Calculated properties

zirconium nitride iodide/BiBrTe bilayer / r²SCAN+rVV10 / binding energy Eb: 12.76 meV Å⁻² / interlayer spacing: 3.779 Å / interface dipole (ID): -0.062 eV